Sc2RhGe (P21/m) | r2SCAN | unit-cell volume (Z = 2) 145.7 Å³
Rh4Ir3P4 (P-6m2) | r2SCAN | unit-cell volume 150.0 Å³ | number of formula units Z 1 | volume per atom 13.64 Å³
RhPt2 (P-3m1) | r2SCAN | unit-cell volume 44.49 Å³ | number of formula units Z 1
tetragonal Cr2F11K4Mg (P4/mmm) | r2SCAN+U | unit-cell volume 523.8 Å³ | number of formula units Z 2
27H-CSi | MACE-MPA-0 (machine-learned potential) | unit-cell volume (Z = 27) 570.7 Å³
orthorhombic F5SbSn (Pbcm) | r2SCAN+rVV10 | unit-cell volume (28 atoms) 443.8 Å³
orthorhombic As2Ga2InP (Imm2) | GFN1-xTB (tight binding) | unit-cell volume 288.0 Å³ | number of formula units Z 2
trigonal Pb4Se5Sn2Te (P3m1) | optB88-vdW | unit-cell volume (12 atoms) 370.9 Å³
tetragonal FeO4Zn3 (P4/mmm) | r2SCAN+U | unit-cell volume (Z = 1) 78.96 Å³
L12 Ga3Sc | rSCAN | unit-cell volume (Z = 1) 67.42 Å³ | volume per atom 16.86 Å³
hexagonal MgPd5 (P-62m) | PBEsol | unit-cell volume (Z = 1) 88.91 Å³
L12 PdPt3 | EAM (force field) | unit-cell volume (4 atoms) 59.64 Å³
Ni2AlFe (P4/mmm) | PBE | unit-cell volume (Z = 1) 47.13 Å³
triclinic B2O11Si4 (P1) | r2SCAN+rVV10 | unit-cell volume (17 atoms) 212.5 Å³
orthorhombic ordered Si0.5Ge0.25Sn0.25 (Pmm2) | PBEsol | unit-cell volume (4 atoms) 97.32 Å³
pyrochlore Lu2Ti2O7 (Fd-3m) | PBE | unit-cell volume 1029 Å³ | number of formula units Z 8